We ran r²SCAN on lithium tetrafluoroantimonate(III) (space group No. 198) and found that its quadrupole coupling size (Sb) is 474 MHz and its highest NQR line (Sb) is 142 MHz.